Within DFT (r2SCAN), La2Ru2CP2 (space group C2/m) is found to have a unit cell volume (Z = 2) of 257.7 Å³.
SrNiSn2 (space group Pnma, No. 62) was studied in DFT (r2SCAN), where its unit cell volume (Z = 4) equals 398.1 Å³.
Within DFT (r2SCAN), Li2SrZrO4 (space group I-42m, No. 121) is found to have a unit cell volume of 203.0 Å³ and a number of formula units Z of 2.
Ag2HgSnTe4 (space group I-42m, No. 121) was studied in r2SCAN+rVV10, where its unit cell volume (16 atoms) equals 533.0 Å³.
Within r2SCAN+U, CsCoMn2O6 (space group C2/m, No. 12) is found to have a unit cell volume of 298.2 Å³, a number of atoms in the cell of 20 and a volume per atom of 14.91 Å³.
Within DFT (r2SCAN), YIrGa3 (space group Pm-3m, No. 221) is found to have a unit cell volume of 260.6 Å³ and a number of formula units Z of 3.
MgPt2 (space group Pnma, No. 62) was studied in DFT (r2SCAN), where its unit cell volume equals 184.3 Å³, its number of atoms in the cell equals 12 and its volume per atom equals 15.36 Å³.
Sr2AuAs (space group R-3m, No. 166) was studied in hybrid DFT (HSE06), where its unit cell volume (hexagonal axes) equals 400.3 Å³ and its number of atoms in the cell equals 12.
LiNa2F4 (space group Fd-3m, No. 227) was studied in DFT-PBEsol, where its unit cell volume equals 730.9 Å³ and its number of formula units Z equals 8.
BaAuO2 (space group C2/m, No. 12) was studied in hybrid DFT (HSE06), where its unit cell volume equals 186.3 Å³ and its number of formula units Z equals 2.
SiRu2O6 (space group P-31m) was studied in SevenNet-l3i5 (machine-learned potential), where its unit cell volume (9 atoms) equals 84.87 Å³ and its volume per atom equals 9.430 Å³.
CoAg4Cu5 (space group P3m1, No. 156) was studied in DFT-PBEsol, where its unit cell volume (Z = 1) equals 136.2 Å³.
Within HSE06+D3, LaCu2 (space group P6/mmm) is found to have a unit cell volume of 58.53 Å³, a number of formula units Z of 1 and a volume per atom of 19.51 Å³.
AuNi2InSb (space group P3m1, No. 156) was studied in PET-OMat-S (machine-learned potential), where its unit cell volume (5 atoms) equals 87.43 Å³ and its volume per atom equals 17.49 Å³.
Within r2SCAN+rVV10, CPN3 (space group R-3m, No. 166) is found to have a unit cell volume (hexagonal axes, 90 atoms) of 1148 Å³.
B5NP2As2 (space group R3m, No. 160) was studied in PET-MAD-S 1.6 (machine-learned potential), where its unit cell volume (hexagonal axes, 30 atoms) equals 340.7 Å³.